crystal, space group, system, theory, remark, result
M-type holmium tantalate, -, titanium incorporated on the tantalum sublattice, r2SCAN with HSE06 band edges, -, luminescence band width at 300 K for capture of an electron by the defect with charge 0 0.69 eV
SrSF, Cmce, fluorine monovacancy, r2SCAN with HSE06 band edges, -, emission linewidth at 300 K for hole capture by the -2 charge state 0.61 eV
Zn2Ge2As3P, C2, vanadium incorporated on the zinc sublattice, r2SCAN with HSE06 band edges, -, emission linewidth at 300 K for hole capture by the 0 charge state 0.21 eV
aluminum vanadate, P-1, "magnesium incorporated on the aluminum sublattice, Wyck. 2i, x/a = 0.46, y/b = 0.38, z/c = 0.71", r2SCAN with HSE06 band edges, further charges may be stable, luminescence band width at 300 K for capture of an electron by the defect with charge 0 0.63 eV